Calculated properties

Task: estimate the r2SCAN+rVV10 result for CsAtBr₄ (C2/c, #15).
Answer: mean electron effective mass 2.20 electron masses

Q: What does r2SCAN+rVV10 give for NiAl₁₅Sb₁₂As₄ (R3m, #160)?
A: The shear modulus is 26 GPa and the Young's modulus is 69 GPa.

Q: What does DFT (r2SCAN) give for CaPt₂B₂C (I4/mmm, #139)?
A: The states at the Fermi level per eV per atom of its element (Ca 3d) is 0.096, the states at the Fermi level per eV per atom of its element (Pt 5d) is 0.13, the states at the Fermi level per eV per atom of its element (B 2p) is 0.073 and the states at the Fermi level per eV per atom of its element (C 2p) is 0.070.

Task: estimate the r2SCAN with HSE06 band edges result for the H interstitial in Cu₂Al₂TeS₃ (C2, #5).
Answer: zero phonon line (hole capture at charge -1) 1.21 eV, relaxation energy (hole capture at charge -1) 0.34 eV, classical barrier to nonradiative capture (hole capture at charge -1) 0.57 eV and emission peak if radiative (hole capture at charge -1) 0.87 eV

Q: What does DFT (r2SCAN) give for MgInSn₄ (C2/m, #12)?
A: The calculated band gap is 0.0 eV.

Task: estimate the DFT (r2SCAN) result for Hf₂Ni₂Cu₂InAl (P-4m2, #115).
Answer: interband ε2 (3 eV) 13 and interband ε2 (5 eV) 13

Task: estimate the DFT (r2SCAN) result for LaCoAl₆ (P4/mmm, #123).
Answer: mean Bader basin volume (La) 23.1 Å³ and mean Bader basin volume (Co) 29.1 Å³

Task: estimate the DFT (r2SCAN) result for Zr₅AlPb₃ (P6₃/mcm, #193) (remark: metallic, and in good metals electrons carry most of the heat).
Answer: bulk over shear modulus 1.59, longitudinal sound speed 4.61 km/s, transverse sound speed 2.69 km/s, mean sound speed 2.99 km/s, Debye temperature 316 K and minimum lattice thermal conductivity 0.70 W/(m K)

Q: What does DFT (r2SCAN) give for La₄MgZn₂Al (R-3m, #166)?
A: The bulk modulus is 43 GPa.

Task: estimate the HSE06 + spin-orbit coupling result for valence-band holes in monoclinic silicon arsenide (C2/m, #12).
Answer: Seebeck coefficient at 300 K (doping 1e+18 per cm³) 548 μV/K, Seebeck coefficient at 300 K (doping 1e+19 per cm³) 349 μV/K, Seebeck coefficient at 300 K (doping 1e+20 per cm³) 148 μV/K and Seebeck coefficient at 300 K (doping 1e+21 per cm³) 15 μV/K

Task: estimate the DFT-LDA result for 4H-silicon carbide (-3.6% biaxial strain in the (0001) plane).
Answer: energy relative to the unstrained cell 55.14 meV/atom and mean in-plane stress, positive in tension -25.65 GPa

Q: What does r2SCAN with HSE06 band edges give for a Mn atom occupying a Cu lattice site in La₂Cu₂O₂TeS (P4mm, #99)?
A: The zero phonon line (hole capture at charge 0) is 1.59 eV, the relaxation energy (hole capture at charge 0) is 0.31 eV, the mean phonon energy (hole capture at charge 0) is 27 meV and the emission peak if radiative (hole capture at charge 0) is 1.28 eV.

Q: What does DFT (r2SCAN) give for a P atom occupying a B lattice site in Co₂B (dicobalt boride) (I4/mcm, #140) (1 in 8)?
A: The lattice constant a is 4.961 Å, the lattice constant c is 4.311 Å, the mean distance from the doped site to its 10 nearest neighbours is 2.203 Å and the change in volume per atom is 2.851 %.

Task: estimate the r2SCAN+rVV10 result for Rb₂Li₂ThSe₄ (C2/m, #12).
Answer: calculated least direct gap with spin-orbit coupling 2.55 eV

Q: What does vdW-DF-C09 give for SbH₄Br (P4/nmm, #129)?
A: The formation energy is -0.1 eV per atom.

Q: What does DFT (r2SCAN) give for CaLaPt8B2 (P6/mmm)?
A: The resistivity times mean free path along worst axis is 30.2 ×10⁻¹⁶ Ω m².

Q: What does optB86b-vdW give for LiThSb₂ (I4/mmm, #139)?
A: The formation energy is -0.8 eV per atom.

Task: estimate the r2SCAN+rVV10 result for BiCuP₂S₆ (R-3, #148).
Answer: density 3.94 g/cm³, energy above competing phases 17 meV/atom and cohesive energy 3.58 eV/atom

Q: What does DFT (r2SCAN) give for Th3N4 (R-3m)?
A: The rms displacement along one axis at 298 K (Th) is 0.068 Å and the rms displacement along one axis at 298 K (N) is 0.093 Å.

Task: estimate the r2SCAN shifted to the HSE06 gap result for Tl3Bi(AsO4)2 (P-3m1).
Answer: onset of direct absorption at 1 per μm 4.07 eV, calculated onset above band gap 0.31 eV, onset of direct absorption at 10 per μm 4.21 eV, direct absorption at 589 nm 0.00 per μm and efficiency of an ideal solar cell 0.5 μm thick by direct absorption 0.0 %

Task: estimate the hybrid DFT (HSE06) result for a (1 0 1) slab of ZrSeS₂ (P2₁/m, #11) (S-terminated, with Se beneath, from the bulk band edges).
Answer: surface ionization energy 5.7 eV

Q: What does hybrid DFT (HSE06) give for a Te atom occupying an Al site in a-Al₄₀O₆₀ (remark: this method missed its lab check; a learned potential made the glass; only 3 of 6 sites gave a value; often inside a band)?
A: The standard deviation over sites of the vertical level above valence band (charge +1 to +2) is 0.15 eV.

Q: What does hybrid DFT (HSE06) give for the XPS Pt 4f7/2 signal of Pt₂Al₃ (P-3m1, #164)?
A: The binding energy from the Fermi level is 71.46 eV.

Task: estimate the r2SCAN+rVV10 result for CsN₂H₅S₂O₆ (P2₁2₁2₁, #19).
Answer: hole mass (along b) 4.2 m_e and hole mass (along a) 12 m_e

Q: What does DFT (r2SCAN) give for a (0 1 1) slab of Cu₂BeSiTe₃Se (P1, #1)?
A: The surface energy is 0.4 J/m².

When InP (F-43m) is measured, the electronic permittivity is 9.52 (single crystal, optical value extrapolated to zero energy). When InP (zincblende, F-43m) is measured, the refractive index is 3.45 (298 K).
Task: estimate the r2SCAN and r2SCAN+rVV10 result for WZ indium(III) phosphide.
Answer: electronic permittivity 9.27, ionic permittivity 2.74, refractive index 3.04, birefringence 0.042, reflectance below the gap 0.256 and electronic polarisability 8.93 Å³ per formula unit

Q: What does DFT (r2SCAN) give for a neutral Zr vacancy in Sc₂ZrPd₃ (P4/mmm, #123) (24-atom cell)?
A: The mean outward shift of the defect site's first shell of neighbours is -0.006 Å and the largest shift of a host atom is 0.137 Å.

Q: What does DFT (r2SCAN) give for Zn6GaAl12 (R-3)?
A: The electrons per atom (filled shells, Zn 3d) is 9.9, the band centre from the Fermi level (filled shells, Zn 3d) is -7.97 eV, the electrons per atom (filled shells, Ga 4s) is 1.2, the band centre from the Fermi level (filled shells, Ga 4s) is -5.82 eV, the electrons per atom (filled shells, Ga 4p) is 2.1 and the band centre from the Fermi level (filled shells, Ga 4p) is -4.75 eV.

Q: What does DFT (PBEsol) give for BeHgSi₂As₄ (I-4, #82)?
A: The formation energy is -0.1 eV per atom.

Task: estimate the r2SCAN+rVV10 result for Rb2MgTlSb2 (Ibam).
Answer: field gradient Vzz (Rb) -0.70 ×10²¹ V/m², field gradient's asymmetry (Rb) 0.28, quadrupole coupling size (Rb) 2.25 MHz, highest NQR line (Rb) 1.14 MHz, field gradient Vzz (Mg) 0.31 ×10²¹ V/m² and field gradient's asymmetry (Mg) 0.12

Task: estimate the r2SCAN+rVV10 result for Bi₂Se₃ (bismuth triselenide) (P-3m1, #164) (at 300 K).
Answer: lattice thermal conductivity within one 100 nm grain (a) 2.0 W/(m K), lattice thermal conductivity within one 100 nm grain (b) 2.0 W/(m K) and lattice thermal conductivity within one 100 nm grain (c) 0.37 W/(m K)

Q: What does r2SCAN+rVV10 with HSE06 band edges give for a film of hexagonal TiB₂ (10-11) on cubic Tm₂O₃ (110) (remark: this method failed a lab check: a barrier's change between two metals on one substrate; 4f levels left out)?
A: The electron barrier is 1.66 eV and the hole barrier is 3.98 eV.